Computed values

According to r2SCAN with HSE06 band edges, F_O in CdO6Rb2Se2 (R-3m) has a zero phonon line (electron capture at charge +1) of 2.94 eV, a relaxation energy (electron capture at charge +1) of 1.94 eV, a mean phonon energy (electron capture at charge +1) of 54 meV, a lower bound on the Huang Rhys factor (electron capture at charge +1) of 35.7, a classical barrier to nonradiative capture (electron capture at charge +1) of 0.13 eV and an emission peak if radiative (electron capture at charge +1) of 1.00 eV. At the r2SCAN level, YAlSi (yttrium aluminum silicide) (I41md) shows a field gradient Vzz (Y) of -1.02 ×10²¹ V/m², a field gradient's asymmetry (Y) of 0.53, a field gradient Vzz (Al) of 0.38 ×10²¹ V/m², a field gradient's asymmetry (Al) of 0.29, a quadrupole coupling size (Al) of 1.34 MHz and a highest NQR line (Al) of 0.397 MHz.